Calculated properties

Calculations on K2PdS4V in Fddd, #70 with r2SCAN+rVV10 yield a unit cell volume of 1544 Å³ and a number of atoms in the cell of 64.

With DFT-PBE, we obtain for Cu3Ni2Rh3 in R-3m, #166 a volume of the unit cell (hexagonal axes, 24 atoms) of 309.1 Å³ and a volume per atom of 12.88 Å³.

With r2SCAN+D3(BJ), we obtain for C3H7NO2Se in P2_12_12_1, #19 a unit cell volume (56 atoms) of 536.7 Å³ and a volume per atom of 9.584 Å³.

With DFT (r2SCAN), we obtain for Cu2GaZr in Fm-3m, #225 a conventional cell volume (Z = 4) of 236.0 Å³.

With DFT-PBEsol, we obtain for Al3InNi2 in Fmm2, #42 a unit-cell volume of 355.1 Å³ and a number of formula units Z of 4.

With PET-OMat-S (machine-learned potential), we obtain for CrB-type calcium monosilicide in Cmcm, #63 a unit cell volume of 190.3 Å³ and a number of formula units Z of 4.

With DFT (r2SCAN), we obtain for La3Mo2N6 in I4/mmm, #139 a volume of the unit cell (Z = 2) of 320.1 Å³.

Calculations on tetragonal diiron boride in I4/mcm, #140 with optB88-vdW yield a volume of the conventional unit cell of 107.8 Å³, a number of formula units Z of 4 and a volume per atom of 8.980 Å³.

With DFT-PBEsol, we obtain for Hf2Ir in I4/mmm, #139 a cell volume V (6 atoms) of 109.4 Å³.

Calculations on BrCLi5 in P-6m2, #187 with DFT (r2SCAN) yield a conventional cell volume of 97.23 Å³ and a number of atoms in the cell of 7.

Calculations on RbNaH2O2 in Pm with SevenNet-0 (machine-learned potential) yield a conventional cell volume of 103.0 Å³ and a number of atoms in the cell of 6.

Calculations on ordered CuIn0.5Al0.5Se2 in P-3m1, #164 with DFT-PBE yield a unit cell volume of 199.7 Å³ and a number of atoms in the cell of 8.